First-principles data

LiZr2As3O12 (R-3c) | r2SCAN meta-GGA | energy of formation -2.25 eV/atom
Zr4GaGe (I422) | r2SCAN meta-GGA | mean Bader charge (Zr) 0.79 e | mean Bader charge (Ga) -1.45 e | mean Bader charge (Ge) -1.70 e
PtSr8Si2O14 (C2) | r2SCAN meta-GGA | largest longitudinal e 0.82 C/m² | size of hydrostatic d 2.4 pC/N | largest longitudinal g 84.4 mV m/N | largest clamped film e31f 1.15 C/m² | largest harvesting figure 9.2 GPa
Sr4Pd2Bi5 (P2/m) | r2SCAN+rVV10 | unscreened plasma energy of free electrons 2.84 eV | least unscreened plasma energy over polarisations 2.43 eV | lowest plasmon 11.38 eV | plasmonic quality −ε1/ε2 at 633 nm 0.01 | sunlight absorbed by an opaque piece 50 %